DFT results

- zinc-blende GeSi, temperature: 300: Boltzmann equation in r2SCAN+rVV10 mean lattice thermal conductivity in r2SCAN with dispersion forces at 300 K 136.5 W/(m K), lattice thermal conductivity in its worst direction at 300 K by the Boltzmann equation in r2SCAN 136.47 W/(m K), ratio of the best direction's lattice thermal conductivity to the worst's at 300 K by the Boltzmann equation in r2SCAN 1.00, mean width of the phonons, as a share of their frequency, at 300 K by the Boltzmann equation in r2SCAN 0.20 %, share of the lattice thermal conductivity that is tunnelling between modes at 300 K by the Boltzmann equation in r2SCAN 0.00 %
- B3 AlP, temperature: 300: Boltzmann equation in r2SCAN+rVV10 mean lattice thermal conductivity in r2SCAN with dispersion forces at 300 K 105.7 W/(m K), lattice thermal conductivity in its worst direction at 300 K by the Boltzmann equation in r2SCAN 105.71 W/(m K), ratio of the best direction's lattice thermal conductivity to the worst's at 300 K by the Boltzmann equation in r2SCAN 1.00, mean width of the phonons, as a share of their frequency, at 300 K by the Boltzmann equation in r2SCAN 0.30 %, share of the lattice thermal conductivity that is tunnelling between modes at 300 K by the Boltzmann equation in r2SCAN 0.00 %; vs expt.: thermal conductivity 0.9 W/(cm K), or 90 W/(m K) (300 K)
- Ga1 Hg2 Li1 Se4 [I-42m, #121], temperature: 300: Boltzmann equation in r2SCAN+rVV10 mean lattice thermal conductivity in r2SCAN with dispersion forces at 300 K 0.59 W/(m K), lattice thermal conductivity in its worst direction at 300 K by the Boltzmann equation in r2SCAN 0.49 W/(m K), ratio of the best direction's lattice thermal conductivity to the worst's at 300 K by the Boltzmann equation in r2SCAN 1.30, mean width of the phonons, as a share of their frequency, at 300 K by the Boltzmann equation in r2SCAN 6.92 %, share of the lattice thermal conductivity that is tunnelling between modes at 300 K by the Boltzmann equation in r2SCAN 18.21 %